DFT results

Zr5Zn [P4/mmm, tetragonal] was studied in PBEsol, where its bulk modulus B equals 100 GPa.
BaSrPdSi [R3m] was studied in r²SCAN+rVV10, where its bulk modulus B equals 21 GPa.
Within r2SCAN, CuCrSnS4 [P4122] is found to have a bulk modulus B of 88 GPa.
InAlSeS2 [Cmc21] was studied in r²SCAN+rVV10, where its bulk modulus B equals 38 GPa.
Within r2SCAN, HfAgGe2 [P4/nmm, tetragonal] is found to have a bulk modulus B of 120 GPa.
Within r²SCAN+rVV10, Hg2ZnSe3 [Cc, monoclinic] is found to have a bulk modulus B of 58 GPa.
Within r²SCAN+rVV10, Zn2InBi2 [I4/mmm] is found to have a bulk modulus B of 37 GPa.
Within r2SCAN, SnSb2Te3 [P3m1] is found to have a bulk modulus B of 27 GPa.
Within PET-OMAD-S (machine-learned potential), Y3SnSb4 [Pm-3m, cubic] is found to have a bulk modulus B of 57 GPa.
TaCu [Cmcm, orthorhombic] was studied in MACE-MPA-0 (machine-learned potential), where its bulk modulus B equals 153 GPa.
Within r2SCAN, Co5Ir2 [C2/m, monoclinic] is found to have a bulk modulus B of 226 GPa.
Au4AlP10 [R3m, rhombohedral] was studied in r2SCAN, where its bulk modulus B equals 93 GPa.
Within r2SCAN, CrNi3As4 [P2/m] is found to have a bulk modulus B of 129 GPa.
Within r2SCAN, LiNiH3 [Pm-3m] is found to have a bulk modulus B of 98 GPa.
Y4Ir2In5 [P2/m, monoclinic] was studied in r2SCAN, where its bulk modulus B equals 71 GPa.
Within HSE06, CoGaAl2 [Cmcm, orthorhombic] is found to have a bulk modulus B of 116 GPa.
Within r2SCAN, Sc5Ni4Ga [P4/mmm, tetragonal] is found to have a bulk modulus B of 109 GPa.
PrMgRh [Pnma] was studied in r²SCAN+rVV10, where its bulk modulus B equals 79 GPa.
Mo2CuAl5 [P4/mmm, tetragonal] was studied in r2SCAN, where its bulk modulus B equals 158 GPa.
Within r2SCAN, Ba2PtHfO6 [Fm-3m, cubic] is found to have a bulk modulus B of 178 GPa.
Within r2SCAN, DyPtSi [Pnma, orthorhombic] is found to have a bulk modulus B of 142 GPa.
columbite-type NiV2O6 was studied in r²SCAN+U, where its bulk modulus B equals 168 GPa.
Within r2SCAN, VMo2B4 [Immm, orthorhombic] is found to have a bulk modulus B of 308 GPa.
Within r²SCAN+rVV10, Ba5Bi2 [C2/c, monoclinic] is found to have a bulk modulus B of 19 GPa.